Computed values

Calculations on the (001) facet of Ag2 Mg1 Si1 Te4 (space group I-42m, #121) (terminated by half a layer of Ag, with 2 Te beneath, from the bulk band edges) with HSE06 yield a valence band maximum below the vacuum level of 5.11 eV.

Calculations on the (110) surface of Cs3AgSn4 (space group Pmmn) with r2SCAN+rVV10 yield a valence band maximum below the vacuum level of 2.29 eV.